First-principles data

With DFT-PBEsol, we obtain for monoclinic Fe2NiCu [Cm] a unit cell volume (8 atoms) of 88.52 Å³.
With DFT-PBE, we obtain for monoclinic WMo2Rh6Zn [P21/m] a unit cell volume (20 atoms) of 289.0 Å³.
Calculations on rhombohedral Ge5SSe2Te2 [R3m] with DFT (LDA) yield a unit cell volume (hexagonal axes) of 680.1 Å³ and a number of atoms in the cell of 30.
With r2SCAN+SOC, we obtain for rhombohedral La2Se3 [R-3c] a unit cell volume (hexagonal axes) of 1010 Å³ and a number of formula units Z of 6.
With BEEF-vdW, we obtain for monoclinic HgZn2Se3 [Cc] a unit cell volume (24 atoms) of 633.2 Å³.
With DFT-r2SCAN, we obtain for hexagonal Hf3Sn2B3 [P-6m2] a unit cell volume of 245.0 Å³, a number of formula units Z of 2 and a volume per atom of 15.31 Å³.
With DFT (LDA), we obtain for 4H-SiC a unit cell volume (8 atoms) of 81.05 Å³.
With r2SCAN+rVV10, we obtain for BiMgO2Cl [Amm2] a unit cell volume of 168.9 Å³, a number of atoms in the cell of 10 and a volume per atom of 16.89 Å³.